Crystal	Space group	Method	Result
In2AlGaS4	Cm	r2SCAN+SOC	unit cell volume 383.9 Å³; number of atoms in the cell 16; volume per atom 23.99 Å³
K2SnTaO6	Fm-3m	DFT (LDA)	unit cell volume 512.9 Å³; number of atoms in the cell 40; volume per atom 12.82 Å³
Zn<sub>5</sub>Se<sub>4</sub>Te	R3m	DFT-PBEsol	conventional cell volume (hexagonal axes) 704.4 Å³; number of formula units Z 3
In<sub>3</sub>P<sub>2</sub>Sb	I-4m2	PBE+D4	unit cell volume 344.6 Å³; number of formula units Z 2
CaSr<sub>2</sub>	I4/mmm	DFT-PBEsol	cell volume 287.7 Å³; number of atoms in the cell 6
Hg<sub>3</sub>Cd<sub>3</sub>S<sub>4</sub>Te<sub>2</sub>	P3m1	Stillinger-Weber (force field)	conventional cell volume (12 atoms) 330.2 Å³
MgCd4S3TeSe	Pm	PET-OMAD-S (machine-learned potential)	volume of the unit cell 536.2 Å³; number of formula units Z 2; volume per atom 26.81 Å³
Fe<sub>2</sub>SrAsP	I4mm	DFT-r2SCAN	unit cell volume 188.7 Å³; number of formula units Z 2; volume per atom 18.87 Å³
CdKRbO<sub>2</sub>	I4mm	DFT-r2SCAN	volume of the unit cell (10 atoms) 229.9 Å³; volume per atom 22.99 Å³
MoBiO<sub>3</sub>	Fd-3m	r2SCAN+rVV10	unit cell volume 1114 Å³; number of formula units Z 16
Y<sub>8</sub>C<sub>3</sub>O<sub>2</sub>	C2/m	DFT-r2SCAN	unit cell volume 514.8 Å³; number of formula units Z 2; volume per atom 19.80 Å³
HgCd<sub>3</sub>Te<sub>4</sub>	P3m1	Stillinger-Weber (force field)	volume of the unit cell (16 atoms) 542.6 Å³; volume per atom 33.91 Å³
Zr<sub>3</sub>TiN<sub>4</sub>	I4/mmm	MACE-MPA-0 (machine-learned potential)	cell volume 187.0 Å³; number of formula units Z 2
Hf<sub>4</sub>InN<sub>3</sub>	P6<sub>3</sub>/mmc	DFT-r2SCAN	cell volume V (Z = 2) 225.8 Å³; volume per atom 14.11 Å³
ZrGeN<sub>2</sub>	P4/mmm	MACE-MPA-0 (machine-learned potential)	cell volume 49.05 Å³; number of formula units Z 1
CuCa<sub>2</sub>O<sub>2</sub>Cl	R-3m	DFT-r2SCAN	cell volume (hexagonal axes, 18 atoms) 324.5 Å³
PbSnV<sub>6</sub>	Pm-3	MS-PBEl	unit cell volume 122.9 Å³; number of formula units Z 1; volume per atom 15.36 Å³
MoTa<sub>2</sub>ZrC<sub>3</sub>	Cm	DFT-PBEsol	cell volume (14 atoms) 171.9 Å³
Ti2NbWC3	Cm	DFT-r2SCAN	cell volume 163.3 Å³; number of formula units Z 2
iron phosphate	C2	DFT-PBEsol	unit cell volume (12 atoms) 206.6 Å³
Al<sub>2</sub>In<sub>2</sub>As<sub>2</sub>SbP	P1	MACE-MPA-0 (machine-learned potential)	unit-cell volume 215.5 Å³; number of formula units Z 1
titanium dioxide	Pnma	DFT-PBE	volume of the unit cell 203.6 Å³; number of atoms in the cell 12; volume per atom 16.97 Å³
CuAgPt<sub>2</sub>	Fm-3m	PET-OMat-S (machine-learned potential)	conventional cell volume (Z = 4) 244.5 Å³
Pt<sub>7</sub>Hf	Fm-3m	DFT (LDA)	cell volume V (Z = 4) 486.9 Å³